Bi2Te2S in C2/m | r²SCAN+rVV10 | density 7.29 g/cm³ | cohesive energy 2.95 eV/atom [measured: Bi2Te2S (tetradymite, R-3m): density 7.581 g/cm³ (natural mineral)]
BrGaO₃Pb₂ in P3, trigonal | r²SCAN+rVV10 | density 6.57 g/cm³ | energy above competing phases 121 meV/atom | cohesive energy 4.21 eV/atom